Computed values

FeMg2O4 (space group I41/amd, no. 141) | r²SCAN+U | total spin moment 4.00 μB/formula unit